We ran HSE06 on a Be dopant on a Ga site (Be_Ga) in CuAu-I ordered GaInAs2 (P-4m2) (ordered alloy) and found that its net spin moment (charge -1) is 0 μB.